Calculated properties

Compound, Symmetry, Case, Theory, Result
PbxSr1−xTe (x = 0.486), Fm-3m, random solid solution, r2SCAN+rVV10, formation energy from the elements -1.27 eV/atom
NaBaZrF7, Pnma, -, r2SCAN, elastic stiffness constant C11 76.9 GPa; elastic stiffness constant C12 41.9 GPa; elastic stiffness constant C13 34.2 GPa; elastic stiffness constant C22 116 GPa; elastic stiffness constant C23 29.7 GPa; elastic stiffness constant C33 80.2 GPa